Simulation summary

crystal  symmetry  system  theory  remark  result
intermetallic Ca$_3$Cu$_4$  Cmcm, orthorhombic  -  r²SCAN  -  compression modulus 51 GPa
SrRu$_2$GeAs  I4mm, tetragonal  -  HISS  -  V/N 18.8 Å³ per atom
intermetallic RhCo$_5$Pt$_2$  I4/mmm, tetragonal  -  PBEsol+DMFT  -  maximum long-time d-shell magnetic moment in the paramagnetic phase 1.099 μ_B; instantaneous d-shell moment (maximum over sites) 1.716 μ_B
Ba$_2$Cu$_2$TeSF$_2$  P4mm, tetragonal  electrons  r²SCAN with spin–orbit coupling  -  300 K Seebeck coefficient when doped to 1e+18 carriers per cubic centimeter -408 μV K⁻¹; 300 K Seebeck coefficient when doped to 1e+19 carriers per cubic centimeter -218 μV K⁻¹; 300 K Seebeck coefficient when doped to 1e+20 carriers per cubic centimeter -71 μV K⁻¹; 300 K Seebeck coefficient when doped to 1e+21 carriers per cubic centimeter -42 μV K⁻¹
gold tantalum selenide AuTa$_2$Se$_6$  C2/m, monoclinic  -  r²SCAN+rVV10  -  shear modulus G 20.3 GPa; Young's modulus 52.1 GPa; Poisson ratio (ν) 0.28; density 8.37 g cm⁻³; bulk modulus 31.3 GPa; elastic anisotropy (universal index) 4.5
Rb2SnH6  Fm-3m  -  GGA-PBEsol  -  formation enthalpy -0.04 eV atom⁻¹
Sr$_2$GaPO$_6$  Fm$\bar{3}$m, cubic  -  PBE0  -  calculated smallest valence-to-conduction band gap at the same k-point 3.627 eV
EuClF (europium fluorochloride)  P4/nmm, tetragonal  -  r²SCAN  -  ΔE to next VB (same spin) 0.00 eV
intermetallic Mg$_2$Ni$_2$In  Immm, orthorhombic  -  r²SCAN  -  ρλ along the worst axis 19.7 ×10⁻¹⁶ Ω m²
SbB2O4F  P32  holes  r²SCAN with spin–orbit coupling  -  300 K Seebeck coefficient when doped to 1e+18 carriers per cubic centimeter 668 μV K⁻¹; 300 K Seebeck coefficient when doped to 1e+19 carriers per cubic centimeter 470 μV K⁻¹; 300 K Seebeck coefficient when doped to 1e+20 carriers per cubic centimeter 274 μV K⁻¹; 300 K Seebeck coefficient when doped to 1e+21 carriers per cubic centimeter 102 μV K⁻¹
intermetallic BaLaPd$_2$Ga$_2$  P$\bar{3}$m1, trigonal  -  PET-MAD-S 1.6 (machine-learned potential)  -  elastic stiffness constant C$_{44}$ 16.82 GPa; ν (Hill average) 0.409; polycrystalline longitudinal sound velocity 3.344 km/s; v$_t$ (polycrystal) 1.311 km/s; θ$_D$^el 151.2 K
holmium copper sulfide HoCuS$_2$  Pnma, orthorhombic  -  r²SCAN  -  u$_{rms}$(S) along a at 298 K 0.093 Å; square root of the b-axis mean-square displacement of S at 298 K 0.089 Å; root-mean-square displacement of sulfur along the c axis at 298 K 0.093 Å
full-Heusler Co$_2$ZrGa  Fm$\bar{3}$m, cubic  -  r²SCAN with spin–orbit coupling  -  m$_{orb}$(Co) for M ∥ c 0.044 μ_B; orbital magnetic moment of cobalt with spins along the a axis 0.047 μ_B
ordered In$_{2.5}$Ga$_{0.5}$S$_4$  I$\bar{4}$, tetragonal  -  r²SCAN  -  V/N 23.4 Å³ per atom
tungsten tantalum vanadium carbide W$_2$TaVC$_2$  Cm, monoclinic  -  AM05  -  formation enthalpy -0.24 eV atom⁻¹
β′-arsenic tritelluride  -  (001)-oriented surface  r²SCAN+D4  -  surface energy per unit area 0.14 J m⁻²
hafnium manganese germanide Hf$_2$Mn$_3$Ge  P6$_3$/mmc, hexagonal  j: 0.6, double counting: fixed, bands: r2scan, kelvin: 600  r²SCAN+DMFT at 600 K with J = 0.6 eV and a fixed double counting, paramagnetic, with an assumed rate for phonons  -  paramagnetic-state electrical resistivity at 600 K from dynamical mean-field theory 105 μΩ·cm
AgSbH$_2$Cl$_8$  C2/m, monoclinic  -  r²SCAN+rVV10  -  ΔE$_{hull}$ 7 meV per atom; atomization energy per atom 2.56 eV atom⁻¹; density 3.05 g cm⁻³; formation energy E$_f$ calculated with spin–orbit coupling (SOC) -0.791 eV atom⁻¹
YB$_3$O$_6$ (yttrium metaborate)  Ibam, orthorhombic  H interstitial  r²SCAN with HSE06 band edges  further charges may be stable  (+1/-1) charge transition level above the VBM 3.52 eV; (+1/-1) charge transition level below the CBM 3.41 eV
o-zirconium(IV) nitride  -  (100)-oriented surface, ZrN termination above N  r²SCAN  -  occupied surface-state energy referenced to the valence band top 0.10 eV; half the trace of the surface stress tensor (tensile positive) 0.0 N/m
LaSnOSe$_2$  P4/nmm, tetragonal  -  r²SCAN+rVV10  -  compression modulus 49 GPa
GdVO$_4$ (gadolinium vanadate)  P4/nbm, tetragonal  -  r²SCAN  -  average vibrational frequency of the gadolinium atoms 128 1/cm; average vibrational frequency of the vanadium atoms 394 1/cm; average vibrational frequency of the oxygen atoms 435 1/cm
lithium silver palladium fluoride LiAgPdF$_6$  P$\bar{3}$1c, trigonal  -  r²SCAN  -  number of 4d electrons per silver atom in filled states 9.8; band center ε_4d − E$_{VBM}$ of occupied Ag states -0.90 eV; number of 4d electrons per palladium atom in filled states 7.6; band center ε_4d − E$_{VBM}$ of occupied Pd states -4.25 eV; number of 2p electrons per fluorine atom in filled states 5.6; band center ε_2p − E$_{VBM}$ of occupied F states -4.13 eV
ordered InSe$_{0.75}$S$_{0.25}$  P3m1, trigonal  -  SevenNet-l3i5+D3(BJ) (machine-learned potential)  -  elastic stiffness constant C$_{44}$ 7.71 GPa; ν (Hill average) 0.320
rutile-type iridium dioxide  -  +1% uniaxial strain along [110]  GGA-PBEsol  -  electron-phonon interaction constant lambda 0.157; electron MFP at 300 K 15.96 nm
barium tin oxide Ba$_4$Sn$_3$O$_{10}$  I4/mmm, tetragonal  119Sn Mössbauer spectrum  r²SCAN  -  ⟨δ⟩ relative to CaSnO$_3$ or SnO$_2$ 0.09 mm/s
Cs3PuO4(OH)2·3H2O  C2/c  -  HSE  -  calculated VBM–CBM gap 3.83 eV
NiIn$_2$S$_4$ (nickel indium sulfide)  C2/m, monoclinic  -  HSE  -  magnetic moment 0.00 Bohr magnetons per atom
C$_{18}$H$_{14}$N$_2$O$_2$S$_2$  P2$_1$/c, monoclinic  -  r²SCAN+rVV10 shifted to the HSE06 gap  -  n$_∞$ 2.07; clamped-ion dielectric permittivity ε(∞) 4.27; 589 nm refractive index 2.36; Δn(λ → ∞) 0.851; birefringence value (Δn) at λ = 589 nm 1.404; direct absorption onset at α = 1 μm⁻¹ 2.68 eV
VOBr (vanadium(III) oxybromide)  Pmmn, orthorhombic  -  r²SCAN+U+rVV10 shifted to the HSE06 gap  -  direct absorption onset at α = 1 μm⁻¹ 3.15 eV; calculated blueshift of the absorption onset from the bandgap 0.34 eV; direct absorption onset at α = 10 μm⁻¹ 3.32 eV; linear absorption coefficient (direct transitions, 589 nm) 0.00 per μm; photovoltaic efficiency limit of a 0.5 μm film from direct optical transitions 2.9 %
ScGe  Cmcm  +1.6% biaxial strain in the (001) plane, other dimensions held  GGA-PBEsol  without LO-TO splitting  highest phonon wavenumber at q = 0 (without LO–TO splitting) 257 1/cm
intermetallic Ca$_2$Cu$_3$AgAl$_4$  P$\bar{4}$m2, tetragonal  -  r²SCAN  metallic, and in good metals electrons carry most of the heat  B/G 2.61; longitudinal wave speed c$_L$ 5.12 km/s; transverse sound velocity 2.58 km/s; mean sound speed 2.89 km/s; Debye characteristic temperature 326 K; minimum phonon thermal conductivity 0.82 W m⁻¹ K⁻¹